Simulation summary

AgRuO<sub>3</sub> (space group R-3)
functional: r²SCAN
energy offset ΔE to the next same-spin valence band: 0.53 eV